With HSE06, we obtain for substitutional S on the Ge site at the NiGe(212)/Ge(001) interface (1.55×10¹⁴ per cm²) (remark: a nearly equal site gives another shift; a coarse k-mesh; an idealized interface; the same calculation in r2SCAN failed its lab check) a ΔΦBn (doped − undoped) of -0.25 eV.
Calculations on substitutional Sb on the Si site at the TiSi(111)/Si(001) interface (1.12×10¹⁴ per cm²) with r2SCAN (remark: an idealized interface; this method failed its lab check) yield a ΔΦBn (doped − undoped) of -0.11 eV.
With HSE06, we obtain for Sn in place of Si at the interface of C49-TiSi2(021) on Si(110) (1.19×10¹⁴ per cm²) (remark: an idealized interface; the same calculation in r2SCAN failed its lab check) a ΔΦBn (doped − undoped) of -0.04 eV.
With HSE06, we obtain for CoSi(001)/Si(001) interface with In substituted for Si (1.35×10¹⁴ per cm²) (remark: an idealized interface; the same calculation in r2SCAN failed its lab check) a ΔΦBn (doped − undoped) of 0.26 eV.
With r2SCAN, we obtain for W_Ti substitutional defect at the C54 TiSi2(311)/Si(111) interface (1.3×10¹⁴ per cm²) (remark: a nearly equal site gives another shift; an idealized interface; this method failed its lab check) a ΔΦBn (doped − undoped) of -0.02 eV.
Calculations on substitutional Zn on the Ga site at the NiAl(001)/GaAs(001) interface (0.78×10¹⁴ per cm²) with r2SCAN (remark: a nearly equal site gives another shift; an idealized interface; this method failed its lab check on Si and Ge) yield a ΔΦBn (doped − undoped) of 0.19 eV.
With r2SCAN, we obtain for lanthanum substitution for cobalt at the seven-fold CoSi2(001)/Si(001) interface (1.69×10¹⁴ per cm²) (remark: another sort of site lies lower; an idealized interface; this method failed its lab check) a ΔΦBn (doped − undoped) of -0.42 eV.
Calculations on substitutional As on the Si site at the MoSi2(110)/Si(001) interface (1.12×10¹⁴ per cm²) with HSE06 (remark: an idealized interface; the same calculation in r2SCAN failed its lab check) yield a ΔΦBn (doped − undoped) of -0.02 eV.
With r2SCAN, we obtain for C impurity on a mixed (Ge,Si) site at the interface between PtSi(110) and Si0.5Ge0.5(111) (1.25×10¹⁴ per cm²) (remark: another sort of site lies lower; the Fermi level reaches a band edge; an idealized interface; this method failed its lab check) a ΔΦBn (doped − undoped) of -0.01 eV.
Calculations on H interstitial at the NiGe(010)/Ge(001) interface (0.78×10¹⁴ per cm²) with r2SCAN (remark: another sort of site lies lower; the Fermi level reaches a band edge; an idealized interface; this method failed its lab check) yield a ΔΦBn (doped − undoped) of -0.02 eV.